First-principles data

HSE06+D3 run on In4MgSe6 (P-3m1) finished: total magnetic moment = 0.00 μB/formula unit
r2SCAN+U+rVV10 run on Fe2O13N4 (Fdd2) finished: net moment per formula unit = 0.00 μB
HSE06 run on BaLiP (P6_3/mmc) finished: magnetic moment = 0.00 μB per formula unit
r2SCAN run on Ge2MoN4 (P6_3/mmc) finished: total magnetic moment per formula unit = 0.00 μB
mBJ run on alpha-MnSO4 (remark: other calculations of this phase find no net moment) finished: magnetic moment = 5.00 μB per formula unit
rev-vdW-DF2 run on ZnBaSbP (P4/nmm) finished: total magnetic moment = 0.00 μB/formula unit
LDA run on Fe3MnPtNi (P3m1) (remark: another spin order may be lower) finished: total spin moment per formula unit = 9.37 μB
revTPSS run on AuTi3N (Pm-3m) (remark: the magnetic order is undecided) finished: magnetic moment = 0.58 μB per formula unit
PBE+U run on EuCoInSn3 (Cmmm) (remark: another spin order may be lower) finished: net magnetic moment per formula unit = 7.13 μB
PBEsol run on Cu2PtLi (P4/mmm) finished: net magnetic moment per formula unit = 0.00 μB
r2SCAN run on V2S3 (P2_1/m) finished: total magnetic moment = 0.00 μB per formula unit
PW91 run on PdPtNi2 (I4/mmm) finished: net magnetic moment = 2.16 μB/formula unit